Simulation summary

r²SCAN+SOC predicts that B1 Cs1 K2 P2 (C2/c) has a VB spin splitting of 0.00 meV, a linear spin-splitting coefficient for holes of 0.00 eV Å, an energy separation of the spin-split conduction bands of 0.00 meV and a spin-splitting coefficient α_CB of 0.00 eV Å.

r2SCAN predicts that Ca1 Pr2 Y2 Zn3 (P4/mmm) has a V/N of 27.6 Å^3/atom.

r2SCAN gives Ba3 Si2 Zn3 (Cmcm) a ρλ along the worst axis of 72.9 ×10⁻¹⁶ Ω m².

r2SCAN predicts that At1 Fr1 O8 S2 (C2/m) has a number of 3p electrons per sulfur atom in filled states of 1.2, an occupied S 3p band centre relative to the VBM of -6.21 eV, a number of 6p electrons per astatine atom in filled states of 3.2, an occupied At 6p band centre relative to the VBM of -2.72 eV, a number of 2p electrons per oxygen atom in filled states of 4.8 and an occupied O 2p band centre relative to the VBM of -3.09 eV.